Computed values

compound & symmetry & functional & result \\
\hline
ZrSnS$_4$ & Imma & r²SCAN & unit cell volume (24 atoms) 574.1 Å³; volume per atom 23.92 Å³ \\
tetragonal lead titanate & - & PET-OMat-S+D3(BJ) (machine-learned potential) & unit cell volume 64.47 Å³; number of formula units Z 1 \\
LaNi$_4$Ge & Cmmm & PET-OMat-S (machine-learned potential) & unit cell volume 177.6 Å³; number of atoms in the cell 12; volume per atom 14.80 Å³ \\
Sc3Cu4Ga2 & C2/m & r²SCAN & unit cell volume 289.1 Å³; number of formula units Z 2; volume per atom 16.06 Å³ \\
CoCuAl2 & P4mm & MACE-MPA-0 (machine-learned potential) & unit cell volume (Z = 1) 51.22 Å³ \\
Li$_6$CSe & P-6m2 & PET-MAD-S 1.6 (machine-learned potential) & unit cell volume 106.5 Å³; number of atoms in the cell 8 \\
NbRe & Fd-3m & r²SCAN & unit cell volume 257.1 Å³; number of atoms in the cell 16 \\
β-molybdenum diboride & - & PET-OMat-S (machine-learned potential) & unit cell volume (hexagonal axes) 165.5 Å³; number of atoms in the cell 18 \\
PbCuF$_4$ & C2/m & SevenNet-0 (machine-learned potential) & unit cell volume 192.1 Å³; number of formula units Z 2 \\
MgSiCl$_6$ & R-3 & r²SCAN & unit cell volume (hexagonal axes) 504.5 Å³; number of atoms in the cell 24 \\
ordered Cd$_{0.5}$Zn$_{0.5}$Te & P3m1 & PBE & unit cell volume 130.2 Å³; number of atoms in the cell 4 \\
bixbyite-type vanadium sesquioxide & - & PBEsol & unit cell volume (Z = 16) 800.3 Å³ \\
Lu$_{10}$CuAu & I4/mmm & r2SCAN+SOC & unit cell volume (Z = 2) 632.8 Å³ \\
TiVNi$_6$ & Cmmm & SOGGA & unit cell volume (Z = 2) 175.3 Å³; volume per atom 10.95 Å³ \\
SrAu$_2$ZnGa & I-4m2 & PET-OMat-S (machine-learned potential) & unit cell volume 222.8 Å³; number of formula units Z 2; volume per atom 22.28 Å³ \\
KCuCdTe$_2$ & I-4m2 & r2SCAN+rVV10 & unit cell volume 287.2 Å³; number of formula units Z 2; volume per atom 28.72 Å³ \\
CaLu2Ru & P4/mmm & r²SCAN & unit cell volume (4 atoms) 105.9 Å³ \\
RuPd$_3$Ge$_4$ & Pm & PBEsol & unit cell volume (Z = 1) 123.2 Å³ \\
ordered Rb$_{0.8}$Na$_{0.2}$I & Immm & r²SCAN & unit cell volume 945.4 Å³; number of atoms in the cell 20 \\
α-PbO2-type SnO2 & Pbcn & r²SCAN & unit cell volume 142.4 Å³; number of atoms in the cell 12 \\
AgIr & P4/mmm & PBEsol & unit cell volume (Z = 1) 30.63 Å³ \\
CeNi$_2$B$_2$N & I4/mmm & r²SCAN & unit cell volume 130.1 Å³; number of atoms in the cell 12 \\
IrAsTe & P2$_1$3 & PBEsol & unit cell volume 234.7 Å³; number of formula units Z 4 \\
aluminum & Fm-3m & r²SCAN & unit cell volume 63.21 Å³; number of atoms in the cell 4 \\